First-principles data

ScTaO4 (C2/c) by r²SCAN → average distance from Ta to its 4 nearest neighbors 1.908 Å